| compound | theory | remark | work of separation (WoS) [J m⁻²] |
|---|---|---|---|
| tetragonal NbAs(101)/cubic Y3Al5O12(110) interface | r2SCAN+rVV10 | this method failed a lab check: work of separation | 1.57 |